Simulation summary

Calculations on Zr5BSb3 (space group P63/mcm) with a learned potential, quasi-harmonic to first order, on a structure that the potential relaxed and DFT didn't yield a MLIP-predicted CLTE at T = 300 K, averaged over the three axes of 8.3 ×10⁻⁶ K⁻¹, an average coefficient of linear thermal expansion between 300 and 1000 K from a machine-learned interatomic potential of 8.7 ×10⁻⁶ K⁻¹, an average Grüneisen parameter at 300 K from a machine-learning potential of 1.70, an α_V K_T (300 K, ML potential) of 3.28 MPa/K, an a-axis CTE at 300 K (MLIP) of 7.0 ×10⁻⁶ K⁻¹ and a MLIP-predicted axial thermal expansion coefficient α_b at 300 K of 7.0 ×10⁻⁶ K⁻¹. With r²SCAN, we obtain for La2Cr2O3Se2 (space group I4/mmm) a theoretical density of 6.19 g/cc, an energy relative to the most stable decomposition products of 57 meV atom⁻¹ and a cohesive energy (E_coh) of 5.62 eV atom⁻¹.